K₄O₁₂Cl (Im3̄, no. 204) was studied in HSE06, where its sizes of the largest moments within atomic spheres (O) equals 0.46 μB. Within r2SCAN+rVV10, Cu₃Si₂Bi₃ (P1, no. 1) is found to have a volume of 22 Å³ per atom. Within r2SCAN, Ru₆TiSc₅ (Immm, no. 71) is found to have a nearest neighbours (Ti–Ru) of 2.68 Å and a nearest neighbours (Sc–Ru) of 2.71 Å. Within r2SCAN with HSE06 band edges, antisite P on the Ge sublattice in AgGeSiP₃ (Cm, no. 8) is found to have a transition level above valence band (0/-1) of 0.12 eV and a transition level below conduction band (0/-1) of 0.20 eV. Pd₂ZrHf (Amm2, no. 38) was studied in r2SCAN, where its nearest neighbours (Hf–Pd) equals 2.79 Å and its nearest neighbours (Zr–Pd) equals 2.79 Å. Within r2SCAN+rVV10, lithium nitride (101̄0)/strontium bromide (100) is found to have a work of separation of 0.45 J/m², a shortest distance across of 2.42 Å and an interface dipole of -0.12 eV. diarsenic triselenide (As₂Se₃) (Pnma, no. 62) was studied in HSE06+D3, where its calculated least direct gap equals 1.27 eV, its density equals 5.62 g/cm³ and its energy above competing phases equals 23 meV/atom. Measurements on As2Se3 (amorphous) find a density of 4.55 g/cm³. Measurements on As2Se3 (phase not stated) find a smallest direct gap of 2.0 eV (single crystal, 300 K, optical absorption). discandium carbide (Sc₂C) (Cmcm, no. 63) was studied in r2SCAN, where its resistivity times mean free path along worst axis equals 62.4 ×10⁻¹⁶ Ω m² and its spin polarisation of current equals -19 %. Sc4Ni3Al16 (P4/mmm) was studied in r2SCAN, where its colour CIELAB (L*) equals 80, its colour CIELAB (a*) equals -3, its colour CIELAB (b*) equals 0.00 and its colour CIELAB (C*) equals 3. SrAgBi (Pnma) was studied in r2SCAN+rVV10, where its field gradient Vzz (Bi) equals -27.5 ×10²¹ V/m², its field gradient's asymmetry (Bi) equals 0.33, its quadrupole coupling size (Bi) equals 281 MHz and its highest NQR line (Bi) equals 46.4 MHz. Within r2SCAN, LiTa3O8 (C2/c) is found to have a rms displacement at 298 K (Li, a) of 0.139 Å, a rms displacement at 298 K (Li, b) of 0.175 Å, a rms displacement at 298 K (Li, c) of 0.121 Å, a rms displacement at 298 K (Ta, a) of 0.064 Å, a rms displacement at 298 K (Ta, b) of 0.062 Å and a rms displacement at 298 K (Ta, c) of 0.063 Å. Within r2SCAN+rVV10, La5RhSb2 (Pnma) is found to have a states at Fermi level with spin-orbit coupling of 0.79 per eV per atom. Within LDA, AlBi₃O (Pm3̄m, no. 221) is found to have a volume of 23 Å³ per atom. La3Fe2 (C2/m) was studied in r2SCAN, where its states at the Fermi level per eV per atom of its element (La 5d) equals 0.92, its states at the Fermi level per eV per atom of its element (La 4f) equals 0.10 and its states at the Fermi level per eV per atom of its element (Fe 3d) equals 0.62. Within HSE06, Cd on Te's site in MgCd3Te4 (P-43m) (remark: further charges may be stable) is found to have a transition level above valence band (+2/0) of 1.19 eV and a transition level below conduction band (+2/0) of 0.81 eV. Within r2SCAN+U, PaMnRa₂O₆ (I4/mmm, no. 139) is found to have a mean Bader charge (Ra) of 1.62 e, a mean Bader charge (Mn) of 1.82 e, a mean Bader charge (Pa) of 2.84 e and a mean Bader charge (O) of -1.32 e. Within r2SCAN+U, SrFeSiO4 (P1) is found to have a net magnetic moment of 0.0 μB per atom. MnGeF₆ (R3̄, no. 148) was studied in r2SCAN+U, where its largest spin moment within a sphere equals 4.29 μB. Within HSE06, CrCaSi₂O₆ (C2/c, no. 15) is found to have a calculated band gap of 3.1 eV. Mg substituting for Bi in alpha-Bi₂O₅Se (Aem2, no. 39) (site 4c at 0.38 0.25 0.47) was studied in HSE06, where its transition level above valence band (+1/-1) equals 0.64 eV and its transition level below conduction band (+1/-1) equals 3.42 eV. Within r2SCAN+rVV10+SOC, Ta₄Zr₄TeSe₃ (I4mm, no. 107) is found to have a volume of 21 Å³ per atom. MnGa2AsO8 (Cmmm) was studied in r2SCAN+U, where its log moment slope with log volume equals 1.00 and its hydrostatic bulk modulus equals 202 GPa. MoHfSb₄ (Cm, no. 8) was studied in r2SCAN, where its reflectance (450 nm) equals 51 %, its reflectance (550 nm) equals 51 %, its reflectance (633 nm) equals 53 % and its reflectance (650 nm) equals 53 %. Zr₄Sc₅N₁₀ (C2/m, no. 12) was studied in r2SCAN, where its width of hyperbolic range equals 0.00 eV and its mean interband ε2 from 800 to 2500 nm equals 3.5.